Simulation summary

[r²SCAN] MnBaSi2S6 (C2/c, #15): DOS effective mass m_d* of the conduction band = 3.1 m_0, effective density of states at the conduction band edge at 300 K = 1.4e+20 cm^-3, energy separation to the next conduction band of the same spin = 0.00 eV, hole effective mass = 3.9 m_0, density of states effective mass of holes = 3.5 m_0, N_V (300 K) = 1.6e+20 cm^-3